Computed values

Q: What does r2SCAN with HSE06 band edges give for Ge_Na in As₄GeNa₈ [No. 227] (48f position, fractional coordinates 0.4, 0.12, 0.12, synthesis conditions most favouring the defect)?
A: The midgap formation energy is 0.14 eV.

Q: What does DFT-r2SCAN give for Pa2CuAu3 [Pmm2] (remark: the magnetic order is undecided)?
A: The magnetic moment per atom is 0.4 μB/atom.

Q: What does r2SCAN+rVV10 give for Cs3Ce2PuTe6 [C2/m]?
A: The nearest-neighbour Pu–Te distance is 3.17 Å, the nearest-neighbour Ce–Te distance is 3.21 Å and the nearest-neighbour Cs–Te distance is 3.80 Å.

Q: What does DFT-r2SCAN give for Zn8As5P [F-43m]?
A: The real part of the relative permittivity at 633 nm is 5.8 and the absorptive part ε2 of the complex permittivity for 633 nm light is 5.9.

Q: What does DFT-r2SCAN give for reidite-type hafnium orthosilicate?
A: The energy separation ΔE to the next valence band is 0.00 eV.

Q: What does HSE06, as a correction to r2SCAN+rVV10 give for the IrO₇Sc₃ (011) surface [No. 20] (remark: the crystal distorts in a learned potential)?
A: The E_vac − E_VBM (HSE06) is 6.63 eV and the EA (HSE06, most stable surface) is 5.03 eV.

Task: estimate the r2SCAN+rVV10 result for Ba₆SSe₂Te₃ [No. 12] (at T = 300 K).
Answer: frequency at which the normalised accumulated lattice thermal conductivity reaches 50% 40 cm^-1 and frequency at which the normalised accumulated lattice thermal conductivity reaches 90% 82 cm^-1

Task: estimate the DFT-r2SCAN result for Rb2Cr2O7 [P21/c].
Answer: mean Rb Bader volume 26.0 Å³, mean Cr Bader volume 7.4 Å³ and mean O Bader volume 18.6 Å³

Task: estimate the r2SCAN+rVV10 result for SrLaAgTe2Se [Cmcm].
Answer: nearest-neighbour Ag–Se distance 2.72 Å, nearest-neighbour Ag–Te distance 2.79 Å, nearest-neighbour La–Se distance 3.04 Å and nearest-neighbour Sr–Se distance 3.16 Å

Q: What does r2SCAN with HSE06 band edges give for Al_Sc in ordered Sc₀.₂₅Al₀.₇₅N [No. 8] (remark: further charges may be stable; Its formation energy is below zero at every Fermi level, so either the crystal takes up this defect in bulk, or a competing phase that would limit it isn't listed)?
A: The unpaired electron count at charge +1 is 1 and the unpaired electron count at charge 0 is 0.00.

Task: estimate the DFT-r2SCAN result for germanium-III.
Answer: single-crystal elastic constant C44 57.00 GPa, polycrystalline Poisson's ratio ν (Hill average) 0.165, Vickers hardness (empirical model) 8.343 GPa, polycrystalline P-wave velocity 4.885 km s⁻¹, shear sound speed (polycrystalline) 3.095 km s⁻¹ and Debye temperature (elastic) 367.9 K
When Ge (Fd-3m) is measured, the Poisson's ratio is 0.278 (close to -s12/s11, cube-axis value), the longitudinal speed of sound is 5400 m/s (low frequency), the transverse speed of sound is 3.26 km/s and the Debye temperature is 360 K (approximate value). When Ge (diamond, Fd-3m) is measured, the Vickers hardness is 780 kgf/mm².

Q: What does r2SCAN+rVV10 give for Cu₂KLuSb₂ [No. 164]?
A: The cell volume per atom is 25 A^3/atom.

Task: estimate the DFT-r2SCAN result for B₂CuRh₃ [No. 12].
Answer: imaginary part of the dielectric constant due to interband transitions at 0.5 eV 65, imaginary part of the dielectric constant due to interband transitions at 0.75 eV 43, imaginary part of the dielectric constant due to interband transitions at 1 eV 31, imaginary part of the dielectric constant due to interband transitions at 1.25 eV 31, imaginary part of the dielectric constant due to interband transitions at 1.5 eV 27 and imaginary part of the dielectric constant due to interband transitions at 2 eV 21

Task: estimate the DFT-r2SCAN result for B₂MnTa [No. 62].
Answer: calculated band gap with SOC 0.00 eV

Q: What does DFT-r2SCAN give for Cr₅MgSe₈ [No. 216] (at T = 600 K)?
A: The frequency at which the normalised accumulated lattice thermal conductivity reaches 50% is 43 cm^-1 and the frequency at which the normalised accumulated lattice thermal conductivity reaches 90% is 105 cm^-1.

Task: estimate the r2SCAN+SOC result for Rh2CoGa [P4/mmm].
Answer: total spin magnetisation (μ₀M_spin) 0.68 T

Task: estimate the DFT-r2SCAN result for CeLi₄Np₃S₈ [No. 166].
Answer: electron effective mass for density of states calculations 0.44 mₑ, NC (300 K) 7.4e+18 cm⁻³, separation between the lowest conduction band and the next one of the same spin 0.00 eV, energy separation to the opposite-spin conduction band minimum 0.44 eV, m*_DOS,h 19 mₑ and effective density of states in the valence band at room temperature 2.1e+21 cm⁻³

Q: What does DFT-r2SCAN give for In₄Sr [No. 12]?
A: The ħω_p (intraband, unscreened) is 3.89 eV, the unscreened plasma energy (minimum over polarisation directions) is 2.76 eV, the energy of the lowest plasmon mode is 11.06 eV, the negative of the ratio of the real to the imaginary part of the permittivity at 633 nm is 0.20, the solar-weighted absorptance of an optically thick sample is 33 % and the daylight transmission at 10 nm thickness is 16 %.

Task: estimate the DFT-HSE06 result for V_Te in BeCd₃Te₄ [No. 121].
Answer: E(2+/0) - E_VBM 0.86 eV, E_CBM - E(2+/0) 1.21 eV, E(0/2−) - E_VBM 1.85 eV and E_CBM - E(0/2−) 0.21 eV

Task: estimate the rev-vdW-DF2 result for CaLa₂NSn [No. 123].
Answer: density of states within about 0.2 eV of the Fermi energy 0.429 states/eV per atom

Q: What does DFT-r2SCAN give for CuLa₄O₇ [No. 12]?
A: The splitting between the top valence band and the next same-spin band is 0.83 eV.

Task: estimate the DFT-r2SCAN result for COY₂ [No. 166].
Answer: imaginary part of the dielectric constant due to interband transitions at 3 eV 5.5 and imaginary part of the dielectric constant due to interband transitions at 5 eV 4.7

Task: estimate the rev-vdW-DF2 result for SSb₂Te₂ [No. 10] (uniaxial strain ∥ [010]: +2%, transverse dimensions constant).
Answer: total energy per atom referenced to zero strain 2.703 meV atom⁻¹ and uniaxial stress σ (positive in tension) 1.453 GPa

Q: What does r2SCAN+rVV10 give for InLa₂Se [No. 63]?
A: The spectral extent of optical hyperbolicity is 0.00 eV and the mean imaginary dielectric constant ε₂ due to interband transitions at wavelengths of 800 to 2500 nm is 25.